Computed values

When InPdAu$_{4}$ (#12) is calculated with DFT (PBEsol), the calculated band gap is 0.00 eV.
When Pb$_{2}$MgB$_{2}$O$_{6}$ (#12) is calculated with DFT (r2SCAN), the field gradient Vzz (Pb) is 14.2 ×10²¹ V/m², the field gradient's asymmetry (Pb) is 0.75, the field gradient Vzz (Mg) is 1.43 ×10²¹ V/m², the field gradient's asymmetry (Mg) is 0.19, the quadrupole coupling size (Mg) is 6.89 MHz and the highest NQR line (Mg) is 2.05 MHz.
We ran rVV10 on HgSrAsI (#166) and found that its calculated band gap is 0.00 eV.
When an oxygen vacancy (V$_\text{O}$) in SbO$_{5}$As (#19) (4a (0.19, 0.02, 0.81)) is calculated with r²SCAN with HSE06 band edges, the transition level above valence band (+2/0) is 2.13 eV, the transition level below conduction band (+2/0) is 1.84 eV, the transition level above valence band (0/-1) is 3.58 eV and the transition level below conduction band (0/-1) is 0.39 eV.
When CaP2S6 (C2/c) is calculated with DFT (r2SCAN), the rms displacement along one axis at 0 K (Ca) is 0.063 Å, the rms displacement along one axis at 0 K (P) is 0.050 Å and the rms displacement along one axis at 0 K (S) is 0.061 Å.
When Pd$_{5}$NiMg$_{6}$ (#65) is calculated with DFT (r2SCAN), the reflectance (450 nm) is 53 %, the reflectance (550 nm) is 64 %, the reflectance (633 nm) is 67 % and the reflectance (650 nm) is 68 %.
When MnCa$_{2}$SbO$_{6}$ (#2) is calculated with r²SCAN+U, the largest spin moment within a sphere is 3.35 μB.
When CrPd$_{2}$Se$_{6}$ (#12) is calculated with r²SCAN+rVV10, the mean Bader basin volume (Pd) is 15.4 Å³, the mean Bader basin volume (Cr) is 10.5 Å³ and the mean Bader basin volume (Se) is 25.3 Å³.
When Al$_{5}$Pt$_{2}$Ti (#10) is calculated with PBEsol+DMFT, the largest lasting moment of a d shell in the paramagnet is 0.224 μB, the largest instantaneous moment of a d shell is 1.619 μB and the mass enhancement of the quasiparticles is 1.096.
When SrMoF5 (C2/c) is calculated with r²SCAN+U, the bulk over shear modulus is 2.99, the longitudinal sound speed is 5.08 km/s, the transverse sound speed is 2.44 km/s, the mean sound speed is 2.75 km/s, the Debye temperature is 315 K and the minimum lattice thermal conductivity is 0.82 W/(m K).
When BeCuRbSe$_{2}$ (#67) is calculated with DFT (r2SCAN), the electron density of states mass is 0.50 m_e, the effective density of conduction states at 300 K is 8.9e+18 per cm³, the distance to the next conduction band is 0.19 eV, the hole mass is 0.71 m_e, the hole density of states mass is 1.3 m_e and the effective density of valence states at 300 K is 3.5e+19 per cm³.
We ran r²SCAN+rVV10 on La6Sb2Se3S (C2/m) and found that its states at Fermi level with spin-orbit coupling is 0.42 per eV per atom.
When Cu2GaBS4 (I-4) is calculated with PET-OMAD-S+D3(BJ) (machine-learned potential), the lowest optical phonon at the zone centre (negative if imaginary) is 82.88 cm⁻¹.
We ran hybrid DFT (HSE06) on SnPd$_{4}$Si$_{3}$ (#6) and found that its calculated band gap is 0.00 eV.
We ran r²SCAN with HSE06 band edges on chromium at the gallium position (Cr$_\text{Ga}$) in monoclinic Ga$_{2}$CaO$_{4}$ (4e Wyckoff site, (x, y, z) = (0.24, 0.06, 0.37)) and found that its zero phonon line (electron capture at charge +2) is 3.36 eV, its relaxation energy (electron capture at charge +2) is 1.30 eV, its mean phonon energy (electron capture at charge +2) is 74 meV, its classical barrier to nonradiative capture (electron capture at charge +2) is 0.81 eV, its emission peak if radiative (electron capture at charge +2) is 2.05 eV and its emission width at 300 K (electron capture at charge +2) is 0.77 eV.
When Bi$_{2}$BaO$_{6}$ (#162) is calculated with MACE-MPA-0 (machine-learned potential), the formation energy is -1.53 eV/atom.